DFT results

## KSb(PO4)2 [R-3, #148]
r²SCAN with independent particles and HSE06's gap, at long wavelengths results
long-wave birefringence by independent particles: 0.048
long-wave refractive index by independent particles: 1.62

## indium(I) tetrafluoroborate [Pnma, #62]
r²SCAN with independent particles and HSE06's gap, at long wavelengths results
long-wave birefringence by independent particles: 0.007
long-wave refractive index by independent particles: 1.61